Computed values

SrHg2In [Cmcm], (010) surface by r2SCAN => r2SCAN molecular adsorption energy of CO2 -0.56 eV